Q: What does GGA-PBE give for the (11-20) surface of In2CTe (space group R3m) (8.0 Å film)?
A: The surface energy is 0.41 J/m².

Task: estimate the GGA-PBE result for Be3Al2C3 (space group P63mc).
Answer: density 2.72 g/cm³ and cohesive energy 5.32 eV/atom